First-principles data

We ran r2SCANh on MgGa(CN<sub>2</sub>)<sub>2</sub>(OH) [P1, No. 1] and found that its unit cell volume is 250.0 Å³, its number of formula units Z is 2 and its volume per atom is 12.50 Å³.